cubic magnesium methanide (space group Fm-3m), V_Mg, in the growth that favours it most by r2SCAN with HSE06 band edges -> formation energy at the VBM for charge state -2 3.06 eV
Si3Ge(110) (P-4m2) [diamond structure (100)] on InGa3N4(010) (Cm) [wurtzite (11-20)] by r2SCAN+rVV10 -> shortest nearest-neighbor distance across the interface 1.76 Å, interface dipole barrier 0.714 eV
tetragonal Y3Ge (space group P4_2/n) by r2SCAN -> magnetic moment per atom 0.0 μ_B/atom
monoclinic SnGe2I6 (space group C2/m) by r2SCAN+rVV10 -> average partial charge on tin by Bader partitioning 0.95 e, average partial charge on germanium by Bader partitioning 0.75 e, average partial charge on iodine by Bader partitioning -0.41 e
rhombohedral CdGa4As4Se (space group R3m), F_Se by r2SCAN with HSE06 band edges (remark: further charges may be stable) -> 300 K emission peak width (FWHM) for capture of a VBM hole by the -1 charge state 0.26 eV
rhombohedral Hf3Ti4C7 (space group R-3m) by PET-MAD-S 1.6 (machine-learned potential) -> heat of formation -1.0 eV/atom
tetragonal LiAg2PS4 (space group I-42m), V_S by r2SCAN with HSE06 band edges -> double donor level (+1/+2) above Ev 0.29 eV, double donor level (+1/+2) below Ec 2.48 eV, donor level (0/+1) above Ev 0.57 eV, donor level (0/+1) below Ec 2.19 eV
Ta4N5(001) (I4/m) on Lu2Ti2O7(100) (Fd-3m) by r2SCAN+rVV10 -> shortest nearest-neighbor distance across the interface 1.91 Å, interface dipole barrier -3.11 eV